Computed values

Q: What does isotropic Eliashberg theory in PBEsol give for Pd2ThB2C in I4/mmm?
A: The isotropic Migdal–Eliashberg critical temperature is 10.0 K.
Experimentally, Pd2ThB2C (I4/mmm) has a superconducting temperature of 14.5 K (LuNi2B2C type).

Q: What does isotropic Eliashberg theory in PBEsol give for dihafnium silicide in I4/mcm?
A: The isotropic Migdal–Eliashberg critical temperature is 0.0 K.

Task: estimate the isotropic Eliashberg theory in PBEsol result for antiperovskite SnSc3C.
Answer: isotropic Migdal–Eliashberg critical temperature 0.0 K

Task: estimate the isotropic Eliashberg theory in r²SCAN result for AlCa2SiH2 in R3m.
Answer: isotropic Migdal–Eliashberg critical temperature 0.0 K

Q: What does isotropic Eliashberg theory in r²SCAN give for LiCuH3 in Pm-3m?
A: The isotropic Migdal–Eliashberg critical temperature is 19.4 K.

Q: What does isotropic Eliashberg theory in r²SCAN give for ThOs2Ge2 in I4/mmm?
A: The isotropic Migdal–Eliashberg critical temperature is 0.2 K.

Task: estimate the isotropic Eliashberg theory in r²SCAN result for Y2GeSi2 in Immm.
Answer: isotropic Migdal–Eliashberg critical temperature 0.0 K

Q: What does isotropic Eliashberg theory in PBEsol give for PtLa in Cmcm?
A: The isotropic Migdal–Eliashberg critical temperature is 0.1 K.

Task: estimate the isotropic Eliashberg theory in PBEsol result for barium digermanide in P-3m1.
Answer: isotropic Migdal–Eliashberg critical temperature 0.0 K

Task: estimate the isotropic Eliashberg theory in PBEsol result for Rh2Re in Cmcm.
Answer: isotropic Migdal–Eliashberg critical temperature 0.1 K

Task: estimate the isotropic Eliashberg theory in PBEsol result for L10 ZnPt in P4/mmm.
Answer: isotropic Migdal–Eliashberg critical temperature 0.0 K

Task: estimate the isotropic Eliashberg theory in PBEsol result for LuLa7 in Fm-3m.
Answer: isotropic Migdal–Eliashberg critical temperature 8.0 K

Q: What does isotropic Eliashberg theory in PBEsol give for Au2Ra in I4_1/amd?
A: The isotropic Migdal–Eliashberg critical temperature is 0.0 K.

Q: What does isotropic Eliashberg theory in PBEsol give for Ru2TaLi in Fm-3m?
A: The isotropic Migdal–Eliashberg critical temperature is 1.4 K.

Task: estimate the isotropic Eliashberg theory in PBEsol result for OsB in P-6m2.
Answer: isotropic Migdal–Eliashberg critical temperature 0.0 K

Task: estimate the isotropic Eliashberg theory in PBEsol result for Zr2PH2 in P-3m1.
Answer: isotropic Migdal–Eliashberg critical temperature 0.2 K